formula	space group	theory	remark	result
SrBiRuO6	P312, trigonal	r2SCAN meta-GGA	-	conventional cell volume (Z = 1) 134.5 Å³; volume per atom 14.95 Å³
Mg2Sc3Cu	P4/mmm, tetragonal	GGA-PBEsol	-	conventional cell volume (6 atoms) 124.5 Å³
ordered Ba0.5Sr0.5MnO3	P-6m2, hexagonal	GGA-PBE	not the ground state	conventional cell volume 134.6 Å³; number of atoms in the cell 10
Rb3VSe4	I-43m, cubic	GGA-PBEsol	-	conventional cell volume (16 atoms) 537.8 Å³